GaAlP2 (P-4m2), -2% biaxial strain in the (001) plane / PBEsol on HSE06 bands + SOC / 300 K hole mobility μp, avg. over crystal directions 235.3 cm²/Vs / mean in-plane hole mobility at room temperature (plane of strain) 240.1 cm²/Vs / out-of-plane hole mobility at room temperature (normal to the strain plane) 225.7 cm²/Vs
tetragonal TiPbO₃ (P4mm) / PBEsol on HSE06 bands + SOC / 300 K hole mobility μp, avg. over crystal directions 75.19 cm²/Vs / basal-plane hole mobility at room temperature 94.42 cm²/Vs / hole drift mobility μp (∥ c, T = 300 K) 36.73 cm²/Vs
wurtzite InN (P63mc), -1% uniaxial strain along [0001] / PBEsol on HSE06 bands + SOC / 300 K hole mobility μp, avg. over crystal directions 50.08 cm²/Vs / longitudinal hole mobility μh (along the stress, T = 300 K) 49.30 cm²/Vs / average hole mobility perpendicular to the stress at room temperature 50.46 cm²/Vs; vs experiment: unstrained InN (wurtzite, P63mc): hole mobility = 30 cm²/(V s) (300 K)
AlBP₂ (P4̄m2), (110) in-plane biaxial strain of -0.75% / PBEsol on HSE06 bands + SOC / 300 K hole mobility μp, avg. over crystal directions 542.4 cm²/Vs / mean in-plane hole mobility at room temperature (plane of strain) 543.2 cm²/Vs / out-of-plane hole mobility at room temperature (normal to the strain plane) 540.8 cm²/Vs